Computed values

TiNBr (space group R-3m) was studied in MACE-MPA-0+D3(BJ) (machine-learned potential), where its cell volume V (hexagonal axes, Z = 6) equals 302.9 Å³.
NbP (space group P6₃/mmc) was studied in MACE-MPA-0 (machine-learned potential), where its unit-cell volume equals 124.6 Å³, its number of atoms in the cell equals 8 and its volume per atom equals 15.58 Å³.
Within SevenNet-l3i5 (machine-learned potential), Ru₃CoAl₄ (space group I4/mmm) is found to have a cell volume of 210.9 Å³ and a number of atoms in the cell of 16.
Within r2SCAN+U+rVV10, Rb3Mg2MnCl9 (space group P-3m1) is found to have a conventional cell volume of 373.1 Å³ and a number of atoms in the cell of 15.
Within r²SCAN, CaLu₂Rh₂GeSi₂ (space group Cmc2₁) is found to have a volume of the conventional unit cell of 599.4 Å³, a number of atoms in the cell of 32 and a volume per atom of 18.73 Å³.
Within GGA-PBEsol, MgScYAl (space group F-43m) is found to have a unit-cell volume of 355.0 Å³ and a number of formula units Z of 4.
Within EAM (force field), MoPt₃Pd₃ (space group P6₃/m) is found to have a volume of the unit cell (Z = 2) of 212.4 Å³.
Within vdW-DF2, BaSrSn (space group F-43m) is found to have a volume of the conventional unit cell (Z = 4) of 588.4 Å³.
beta-quartz GeO₂ was studied in revTPSS, where its cell volume V equals 146.9 Å³ and its number of atoms in the cell equals 9.
Within PET-OMat-S (machine-learned potential), Cd2Sn2As3P (space group C2) is found to have a conventional cell volume (16 atoms) of 459.3 Å³.
Within r²SCAN, K₂ZnAlF₇ (space group Imma) is found to have a volume of the conventional unit cell (Z = 4) of 594.9 Å³ and a volume per atom of 13.52 Å³.
Sr₃GaPO₃ (space group P6₃/mmc) was studied in r2SCAN+D4, where its volume of the unit cell (16 atoms) equals 350.0 Å³.
TaPt₂Ni (space group Pmmn) was studied in PET-OMat-S (machine-learned potential), where its unit-cell volume (Z = 2) equals 118.0 Å³.
Within GGA-PBEsol, wurtzite MgTe is found to have a volume of the unit cell (4 atoms) of 133.3 Å³.
berndtite (SnS₂) (space group P-3m1) was studied in r2SCAN+rVV10, where its volume of the unit cell (Z = 1) equals 69.24 Å³.
Within PET-MAD-S 1.6 (machine-learned potential), Ag3Sn (space group P63/mmc) is found to have a unit cell volume of 151.1 Å³ and a number of formula units Z of 2.